1. 3R-GaSe, Si-for-Se substitution (site 2 of 2), 1/14 substitution: HSE06+D3(BJ) theoretical ε(lowest unoccupied) − ε(highest occupied) 0.625 eV
2. W2SSeTe2 (P3m1, no. 156), P-for-S substitution, 1/4 substitution: DFT-LDA theoretical ε(lowest unoccupied) − ε(highest occupied) 0.000 eV